Computed values

Within r2SCAN0, BeCd₃Te₄ in P4̄3m, no. 215 is found to have a cell volume of 250.0 Å³, a number of atoms in the cell of 8 and a volume per atom of 31.25 Å³.
Within DFT-PBEsol, Ti6IrCo in I4/mmm is found to have a cell volume of 239.9 Å³ and a number of formula units Z of 2.
Within DFT (r2SCAN), CdMn₄S₈Zn₃ in Cmm2, no. 35 is found to have a cell volume (32 atoms) of 675.5 Å³.
B₄Fe₄Na in P4₂/n, no. 86 was studied in DFT (r2SCAN), where its cell volume (Z = 2) equals 186.1 Å³.
Within PET-MAD-S 1.6 (machine-learned potential), AlCu in P2/m, no. 10 is found to have a cell volume of 79.13 Å³, a number of formula units Z of 3 and a volume per atom of 13.19 Å³.
Co₃Ir₂Rh in P3m1, no. 156 was studied in MACE-MPA-0 (machine-learned potential), where its cell volume equals 77.98 Å³ and its number of formula units Z equals 1.
Within DFT (r2SCAN), CuGaZr₆ in Pm3̄, no. 200 is found to have a cell volume (8 atoms) of 162.6 Å³ and a volume per atom of 20.32 Å³.
O₂SZn₃ in Imm2, no. 44 was studied in MACE-MPA-0 (machine-learned potential), where its cell volume equals 173.3 Å³ and its number of atoms in the cell equals 12.